crystal & symmetry & case & functional & remark & result & observed \\
\hline
FeTiF$_{6}$ & #5 & - & DFT-HSE06 & - & computed E$_{g}$^dir 2.32 eV & - \\
NiSO$_{4}$ & #63 & calculated at 300 K & r²SCAN+U & - & 50% thermal conductivity accumulation frequency 99 cm⁻¹; 90% thermal conductivity accumulation frequency 209 cm⁻¹ & - \\
LaMg3Ag2 & P6/mmm & - & DFT-r2SCAN & - & ΔE$_{f}$ -0.23 eV per atom & - \\
Cu2MgSiTeSe3 & Cm & P on Si's site & r²SCAN with HSE06 band edges & - & photoluminescence linewidth at 300 K for recombination of a valence-band hole with the defect in charge state 0 0.23 eV & - \\
Pr$_{2}$B$_{5}$ & #15 & - & DFT-r2SCAN & 4f moments left out & net magnetization 0.00 μ_B/atom & - \\
NiCr$_{3}$(SO$_{4}$)$_{6}$ & #146 & - & r²SCAN+U shifted to the HSE06 gap & - & computed absorption onset energy minus bandgap 0.04 eV; optical absorption edge at 10 μm⁻¹ (direct transitions only) 1.07 eV; coefficient of direct absorption for 589 nm light 4.8 per μm; ideal solar cell efficiency for a 0.5 μm thick absorber with direct absorption only 28.4 % & - \\
a-O-Sc (40 at.% Sc, balance O) & - & point defect Yb$_{\mathrm{Sc}}$, site-averaged & DFT-r2SCAN & the same calculation in HSE06 failed its lab check; a learned potential made the glass & E(+1/0) - E$_{VBM}$ 0.14 eV; E(0/−1) - E$_{VBM}$ 3.08 eV & - \\
Im-3m W(110) on F-43m ZnS(110) & - & - & r²SCAN+rVV10 & this method failed a lab check: work of separation & work of separation (WoS) 2.10 J/m2 & - \\
tetragonal ZnSnAs$_{2}$(110) deposited on tetragonal CdGeAs$_{2}$(110) & - & - & r²SCAN+rVV10 & not checked against measurements & barrier height for holes going from ZnSnAs$_{2}$ to CdGeAs$_{2}$ 0.07 eV; barrier height for electrons going from CdGeAs$_{2}$ to ZnSnAs$_{2}$ 0.23 eV & - \\
Ru$_{3}$Al$_{2}$Ge & #65 & - & DFT-r2SCAN & - & elastic shear modulus 120 GPa; Young's modulus E 308 GPa; Poisson ratio (ν) 0.28; density 8.96 g/cc; K 231 GPa; universal elastic anisotropy index 0.00 & - \\
NaTlZn$_{2}$F$_{6}$ & #123 & - & DFT-HSE06 & - & computed E$_{g}$^dir 5.56 eV; computed fundamental gap including spin–orbit effects 5.15 eV; computed smallest direct gap including spin–orbit coupling (SOC) 5.33 eV & - \\
HfO$_{2}$ & #60 & non-spin-polarized & DFT-HSE06 & - & ΔE$_{f}$ -3.62 eV per atom & HfO2 (phase not stated): formation enthalpy -1146 kJ/mol \\
La$_{4}$Ag$_{2}$InGa & #166 & - & DFT-r2SCAN & - & elastic shear modulus 14.6 GPa; Young's modulus E 40.1 GPa; Poisson ratio (ν) 0.37; density 6.94 g/cc; K 52.2 GPa; universal elastic anisotropy index 0.74 & - \\
Ag$_{3}$Au$_{12}$Zn & #123 & - & DFT-r2SCAN & - & electric field gradient V$_{zz}$ at Zn -0.44 ×10²¹ V/m²; quadrupole asymmetry parameter for zinc 0.00; magnitude of the Zn quadrupole coupling constant 1.30 MHz; highest pure quadrupole resonance frequency of zinc 0.389 MHz & - \\
a-Al$_{0.57}$Si$_{0.23}$K$_{0.2}$O$_{1.42}$ & - & - & r²SCAN+rVV10 & a learned potential made the glass; the cells have voids & electronic dielectric constant ε$_{el}$ 2.37; zero-frequency dielectric constant 7.10 & - \\
RbCON4H & P-1 & - & DFT-r2SCAN & - & bulk modulus 18 GPa & - \\